According to r²SCAN, HfCoPdZn in F$\bar{4}$3m, No. 216 has a volume-normalised absorption cross-section of a small spherical particle in water over 400–700 nm of 18 μm²/μm³ and a volume-normalised absorption cross-section of a small spherical particle in water over 700–1350 nm of 5.7 μm²/μm³. At the HSE level, N on O's site in magnesite (MgCO3) in R-3c (remark: further charges may be stable) shows a (-/0) acceptor level above the valence band of 3.53 eV and a (-/0) acceptor level below the conduction band of 3.63 eV. According to r²SCAN, Pt$_2$AuZn$_5$ in I4/mmm, No. 139 has a hyperbolic window width of 0.00 eV and an interband ε$_2$ averaged over 800–2500 nm of 36. At the r2SCAN+D3(BJ) level, RuAu$_2$O$_5$ in I4mm, No. 107 (in the unit cell of RuCu$_2$O$_5$) shows a mean NN distance of 1.866 angstrom and a mean bond length between the Au site and its 4 nearest neighbours of 1.987 angstrom. At the r2SCAN+rVV10 level, Ca3Pa2MgAs6 in C2/m shows a band center ε_4p − E$_{VBM}$ of occupied As states of -1.35 eV. At the r2SCAN+U level, Ca$_2$CoPdO$_5$ in Cmc2$_1$, No. 36 shows a mean atomic volume of 11.6 Å³/atom. At the r2SCAN+rVV10 shifted to the HSE06 gap level, K$_2$TbPuTe$_4$ in P2/m, No. 10 (remark: 4f levels left out) shows a theoretical energy difference ΔE (absorption onset minus band gap) of 0.13 eV, a direct absorption edge (α = 10 μm⁻¹) of 2.73 eV, a direct absorption coefficient at 589 nm of 1.5 per μm and a maximum theoretical PV efficiency for a 0.5-micrometer-thick absorber (direct absorption only) of 19.9 %. According to r²SCAN, TaPtZn in P-62m has an E$_{form}$ of -0.52 eV/atom. At the r²SCAN level, La$_2$FePt$_3$Si$_4$ in P$\bar{4}$m2, No. 115 shows a V$_{zz}$(La) of 3.71 ×10²¹ V/m², a η of the EFG at La of 0.40, an abs(C$_Q$) for La of 18.5 MHz, a highest nuclear quadrupole resonance frequency of lanthanum of 3.89 MHz, a V$_{zz}$(Fe) of -3.46 ×10²¹ V/m² and a η of the EFG at Fe of 0.00. According to r²SCAN, Sr3YbIrO6 in R-3c has a modulus of the Yb atomic spin moment with SO coupling of 0.68 μB. According to HSE, K$_2$HfF$_6$ in Fm$\bar{3}$m, No. 225 has a theoretical bandgap energy of 9.32 eV. At the r²SCAN level, Ho2ReB6 in Pbam shows an E$_{form}$ of -0.72 eV/atom. At the r2SCAN+rVV10 level, CoCuAl (100) in P2$_1$/m, No. 11 (3.8 Å thick layer) shows a density of states N(E) averaged over approximately E$_F$ ± 0.2 eV of 0.542 states/eV per atom, a DOS spin polarization near E$_F$ of -14.59 % and a largest single-site spin moment (m$_{max}$) of 1.813 μB. At the HSE03 level, TaCo$_2$Ga in I4/mmm, No. 139 shows a net magnetic moment μ of 0.50 μ_B/atom. At the r²SCAN level, HfNiP in P63/mmc shows a spectral position of the reflectivity minimum of 410 nm and a dip reflectance of 38 %. At the r²SCAN level, Na4CuPu3S8 in R-3m shows a V$_{zz}$(Cu) of 0.48 ×10²¹ V/m², a η of the EFG at Cu of 0.00, an abs(C$_Q$) for Cu of 2.57 MHz and a highest nuclear quadrupole resonance frequency of copper of 1.29 MHz. At the r²SCAN level, Th2Tc3Fe in C2/m shows a maximum on-site magnetic moment of 2.73 μB, a volume magnetization μ$_{0M}$ of 0.00 T, an absolute spin polarisation at the Fermi level of 0.00 % and a lowest energy among non-FM spin configurations, referenced to FM of -13 meV per magnetic atom. At the HSE06 + SOC level, holes in C14 HfAl$_2$ in P6$_3$/mmc, No. 194 shows a maximum S²σ/τ at 300 K of 14 ×10¹⁰ W/(m K² s), a maximum S²σ/τ at 600 K of 18 ×10¹⁰ W/(m K² s) and a maximum S²σ/τ at 900 K of 12 ×10¹⁰ W/(m K² s). At the r²SCAN level, a neutral Al vacancy in YAl3O6 in C2/c (site 8f at 0.21 0.1 0.78, Al-rich) shows an unrelaxed E$_{form}$ of 13.18 eV and a change in net magnetisation of 1 μB. At the Boltzmann equation in r2SCAN level, Ba$_3$SrMg$_4$F$_{16}$ in Cm, No. 8 shows a wave-like tunneling fraction of the lattice thermal conductivity at 300 K from the Boltzmann transport equation with r2SCAN of 50.00 %, a κ$_{ph}$ anisotropy ratio (max/min, 300 K, r2SCAN-BTE) of 1.30, a lattice thermal conductivity along the least conductive direction at 300 K (BTE, r2SCAN) of 1.03 W/mK, a r2SCAN BTE mode-averaged phonon linewidth normalized by frequency at 300 K of 7.90 % and an isotropic average of the lattice thermal conductivity at 300 K at the r2SCAN level of 1.23 W/mK. At the r2SCAN+rVV10 with HSE06 band edges level, Se vacancy in Si2Se3S in Cm (site 2a at 0.12 0 0.35) shows a (-/0) acceptor level above the valence band of 2.72 eV and a (-/0) acceptor level below the conduction band of 0.17 eV. At the r²SCAN level, NaLi$_4$Cu$_3$F$_{12}$ in Im$\bar{3}$, No. 204 shows a Cu 3d partial density of states at the Fermi level per eV per Cu atom of 2.33 and a F 2p partial density of states at the Fermi level per eV per F atom of 0.66. According to r2SCAN + SOC, holes in Ba$_2$SrSnS$_4$ in Imma, No. 74 has a thermopower at 900 K for a doping level of 1e+18 cm⁻³ of 757 μV K⁻¹, a thermopower at 900 K for a doping level of 1e+19 cm⁻³ of 559 μV K⁻¹, a thermopower at 900 K for a doping level of 1e+20 cm⁻³ of 361 μV K⁻¹ and a thermopower at 900 K for a doping level of 1e+21 cm⁻³ of 163 μV K⁻¹. According to r2SCAN + SOC, Ti4MoAu3 in P4/mmm has a Mo orbital moment for magnetization along the c axis of 0.001 μB and an orbital magnetic moment of molybdenum with spins along the a axis of -0.003 μB.